DFT results

HSE06 hybrid DFT gives the (110) surface of Ta-Pt-Cu-Zn compound TaPtCuZn (F-43m) (17.4 Å film) (remark: doubtful: it includes the strain energy of another functional's geometry) a surface energy of 2.2 J/m². r2SCAN meta-GGA predicts that the (101) surface of NiPt (I41/amd) (ending in Ni over Pt) has a surface energy of 2.0 J/m². r2SCAN meta-GGA predicts that the (100) surface of NaClF4 (I4/mcm) has a surface energy of 0.2 J/m². r2SCAN meta-GGA gives the (150) surface of thorium vanadium oxide (ThVO4) (Cmc21) a surface energy of 1.1 J/m². r2SCAN+rVV10 gives the (01-12) surface of sodium bismuth sulfide (Na6BiS2) (P-3m1) a surface energy of 0.4 J/m². HSE06 hybrid DFT predicts that the (001) surface of Au-Sn-Bi compound Au6Sn2Bi (C2/c) (3.5 Å film) (remark: doubtful: it includes the strain energy of another functional's geometry) has a surface energy of 0.6 J/m². HSE06 hybrid DFT gives the (100) surface of La2SbTe3 (P4/nmm) (8.8 Å film) (remark: doubtful: it includes the strain energy of another functional's geometry) a surface energy of 0.6 J/m². r2SCAN meta-GGA predicts that the (211) surface of SiC (Pa-3) has a surface energy of 1.9 J/m². In the lab, SiC (phase not stated) shows a mean surface energy of 2.8 J/m² (ceramic). r2SCAN+rVV10 gives the (311) surface of cubic GeTe (Fm-3m) a surface energy of 0.4 J/m². r2SCAN+SOC predicts that the (100) surface of SrPt2GaAl (I-4m2) (6.3 Å film) (remark: doubtful: it includes the strain energy of another functional's geometry) has a surface energy of 1.1 J/m². r2SCAN+rVV10 gives the (210) surface of SrCaSn (Pnma) a surface energy of 0.8 J/m². r2SCAN meta-GGA predicts that the (015) surface of NbW9 (P2/m) has a surface energy of 3.4 J/m². DFT-LDA predicts that the (010) surface of Cu-In-Ga compound CuInGa3 (P21/m) (3.9 Å film) (remark: doubtful: it includes the strain energy of another functional's geometry) has a surface energy of 0.9 J/m². r2SCAN meta-GGA predicts that the (011) surface of Na3CaTi4Si8O24 (P2) has a surface energy of 1.2 J/m². r2SCAN meta-GGA predicts that the (100) surface of Rh2CoSb (I4/mmm) (3.9 Å film) has a surface energy of 1.7 J/m². r2SCAN+rVV10 predicts that the (110) surface of magnesium mercury cadmium sulfide (MgHgCd2S4) (I-42m) has a surface energy of 0.6 J/m². HSE06 hybrid DFT predicts that the (110) surface of epsilon-Ti2N (P42/mnm) (3.5 Å film) (remark: doubtful: it includes the strain energy of another functional's geometry) has a surface energy of 2.6 J/m². r2SCAN meta-GGA gives the (010) surface of rhodium silicide (Rh5Si3) (Pbam) (15.2 Å film) a surface energy of 2.0 J/m². r2SCAN meta-GGA gives the (310) surface of zinc manganese nitride (ZnMn4N5) (I4/m) a surface energy of 0.9 J/m². HSE06 hybrid DFT gives the (11-20) surface of Ni-Cu-Al compound NiCu2Al (R3m) (5.2 Å film) (remark: doubtful: it includes the strain energy of another functional's geometry) a surface energy of 1.5 J/m². DFT (PBEsol) gives the (100) surface of Ti-Bi compound Ti2Bi (I4/mmm) (6.1 Å film) a surface energy of 1.5 J/m². SevenNet-0 (machine-learned potential) gives the (110) surface of TiTaMoCo (F-43m) (8.7 Å film) a surface energy of 2.2 J/m². BEEF-vdW predicts that the (11-20) surface of In4NP3 (P3m1) (6.0 Å film) (remark: doubtful: it includes the strain energy of another functional's geometry) has a surface energy of 0.6 J/m². r2SCAN meta-GGA gives the (10-11) surface of Ho-Hg compound HoHg3 (P63/mmc) (2 Hg termination above HoHg) a surface energy of 0.8 J/m². PET-OMat-S (machine-learned potential) predicts that the (311) surface of L12 TiPd3 (Pm-3m) (4.7 Å film) has a surface energy of 1.7 J/m². r2SCAN meta-GGA predicts that the (110) surface of half-Heusler ScNiSb (F-43m) (6.4 Å film) has a surface energy of 1.5 J/m². r2SCAN+rVV10 predicts that the (111) surface of TiMoRe2 (Fm-3m) has a surface energy of 3.9 J/m². DFT (PBEsol) gives the (001) surface of Ta5NbC4 (C2/m) a surface energy of 3.2 J/m². r2SCAN meta-GGA gives the (102) surface of Ni-Pt compound NiPt3 (P4/mmm) (Pt termination above NiPt) a surface energy of 1.8 J/m². r2SCAN meta-GGA gives the (010) surface of YNbO2(SeO3)2 (Cmce) (a half layer of O termination above O) a surface energy of 0.6 J/m². r2SCAN+rVV10 predicts that the (01-18) surface of mercury zinc sulfide (HgZnS2) (R3m) has a surface energy of 0.5 J/m². r2SCAN+rVV10 gives the (310) surface of tin(II) selenide (I4mm) (remark: perhaps lowered by a distortion) a surface energy of 0.3 J/m².